Simulation summary

Within r²SCAN + spin-orbit coupling, Ni2RhPt3 (P4/mmm) is found to have a magnetic hardness parameter κ of 3.83, an upper limit of the energy product of 63 kJ/m³ and a total spin magnetisation (μ₀M_spin) of 0.56 T.
NiRu2Pt8 (C2/m) was studied in r²SCAN + spin-orbit coupling, where its magnetic hardness parameter κ equals 2.02, its upper limit of the energy product equals 13 kJ/m³ and its total spin magnetisation (μ₀M_spin) equals 0.26 T.
Within r²SCAN + spin-orbit coupling, Zr3Co8Al (R3m) is found to have a magnetic hardness parameter κ of 0.68, an upper limit of the energy product of 84 kJ/m³ and a total spin magnetisation (μ₀M_spin) of 0.65 T.